According to r2SCAN, Sr4AgZn in P4/mmm has an average Bader volume of Sr of 31.2 Å^3, an average Bader volume of Ag of 50.0 Å^3 and an average Bader volume of Zn of 50.9 Å^3. At the r2SCAN+U level, LiV$_2$O$_5$ in Pmn2$_1$ shows an average Bader volume of Li of 3.8 Å^3, an average Bader volume of V of 7.3 Å^3 and an average Bader volume of O of 15.2 Å^3. At the r2SCAN level, La$_2$Pd$_3$PtGa$_4$ in P$\bar{4}$m2 shows an average Bader volume of La of 21.8 Å^3, an average Bader volume of Pd of 21.8 Å^3, an average Bader volume of Pt of 23.8 Å^3 and an average Bader volume of Ga of 15.7 Å^3. According to r2SCAN+rVV10, Cs$_4$Ce$_3$YSe$_8$ in R$\bar{3}$m has an average Bader volume of Cs of 38.3 Å^3, an average Bader volume of Ce of 21.6 Å^3, an average Bader volume of Y of 15.8 Å^3 and an average Bader volume of Se of 39.2 Å^3. At the r2SCAN+U level, Ho2Fe2O7 in Fd-3m shows an average Bader volume of Ho of 12.5 Å^3, an average Bader volume of Fe of 7.0 Å^3 and an average Bader volume of O of 12.2 Å^3. According to r2SCAN+rVV10, LaY4Te6 in Cmcm has an average Bader volume of La of 23.8 Å^3, an average Bader volume of Y of 17.0 Å^3 and an average Bader volume of Te of 41.7 Å^3. At the r2SCAN level, TiZn$_{13}$ in C2/m shows an average Bader volume of Ti of 10.4 Å^3 and an average Bader volume of Zn of 15.4 Å^3. According to r2SCAN, La4MgAg in P4/mmm has an average Bader volume of La of 33.1 Å^3, an average Bader volume of Mg of 30.1 Å^3 and an average Bader volume of Ag of 32.5 Å^3. According to r2SCAN, CaMgSi (calcium magnesium silicide) in P4/nmm has an average Bader volume of Ca of 15.8 Å^3, an average Bader volume of Mg of 6.9 Å^3 and an average Bader volume of Si of 47.2 Å^3. At the r2SCAN+rVV10 level, Cs$_5$P$_5$Se$_{12}$ in P$\bar{4}$ shows an average Bader volume of Cs of 38.3 Å^3, an average Bader volume of P of 15.1 Å^3 and an average Bader volume of Se of 36.6 Å^3. According to r2SCAN, HfNi$_5$B$_2$ in Immm has an average Bader volume of Hf of 12.4 Å^3, an average Bader volume of Ni of 10.7 Å^3 and an average Bader volume of B of 8.3 Å^3. At the r2SCAN+rVV10 level, C$_9$H$_{16}$CuN$_2$O$_7$ in P$\bar{1}$ shows an average Bader volume of N of 13.0 Å^3, an average Bader volume of H of 4.0 Å^3, an average Bader volume of Cu of 10.3 Å^3, an average Bader volume of C of 8.7 Å^3 and an average Bader volume of O of 17.0 Å^3.